Computed values

1. chalcopyrite zinc silicon phosphide (I-42d, tetragonal): vdW-DF2 isotropic shear modulus 51.1 GPa, isotropic Young's modulus 123 GPa, ν_iso 0.206, c11 118 GPa, c12 42.0 GPa, c13 47.9 GPa
2. sodium tin nitride NaSnN (R3m, rhombohedral): r2SCAN+rVV10 shear modulus 31 GPa, elastic modulus (E) 78 GPa
3. Pb5S2Se2Te (Cm, monoclinic), Sb incorporated on the Pb sublattice (next to 3 S and 3 Se), 1 in 15: PBEsol energy of substitution 1.21 eV
4. C12H2F8N2S4 (P2_1/c, monoclinic): r2SCAN+rVV10 mean Bader effective charge QB of C 0.49 e, mean Bader effective charge QB of H 0.45 e, mean Bader effective charge QB of N -1.30 e, mean Bader effective charge QB of S 0.29 e, mean Bader effective charge QB of F -0.67 e